Calculated properties

1. tetragonal Sc₄Ru₃Pd (space group I4₁/amd): PET-MAD-S 1.6 (machine-learned potential) conventional cell volume (Z = 4) 530.4 Å³
2. BaHg2ZnS4 (space group I222): r2SCAN+rVV10 volume of the conventional unit cell (16 atoms) 398.2 Å³
3. Na2SiP2 (space group Ibam): r²SCAN conventional cell volume 434.8 Å³, number of formula units Z 4
4. tetragonal CaYPt₂ (space group P4/mmm): PBEsol unit cell volume 82.17 Å³, number of formula units Z 1